| crystal | space group | system | functional | remark | result |
|---|---|---|---|---|---|
| YIr₂Si₂ | No. 129 | - | DFT-r2SCAN | - | shear modulus G 70.9 GPa; elastic modulus (E) 190 GPa; lateral contraction ratio ν 0.34; crystal density 10.6 g/cm3; bulk modulus B 194 GPa; Ranganathan–Ostoja-Starzewski anisotropy index 0.02 |
| GeS₂ | No. 137 | Ge_{S} defect, Δμ at the growth limit of lowest defect ΔH_f | r2SCAN+rVV10 with HSE06 band edges | further charges may be stable | formation energy E_f of the defect with charge 0 for a Fermi level at the top of the valence band 0.60 eV; formation energy E_f of the defect with charge -1 for a Fermi level at the top of the valence band 2.88 eV; formation energy E_f of the defect with charge -2 for a Fermi level at the top of the valence band 5.12 eV |
| GeSbF₅ | No. 1 | - | DFT-r2SCAN | signs depend on the cell's orientation | second-order non-linear optical coefficient d22 -0.33 pm/V; second-order non-linear optical coefficient d14 -0.19 pm/V; second-order non-linear optical coefficient d11 -0.11 pm/V; second-order non-linear optical coefficient d23 -0.01 pm/V |
| Hg₂Zn₃Se₅ | No. 44 | - | DFT-PBEsol | - | cell volume per atom 24.7 Å³/atom |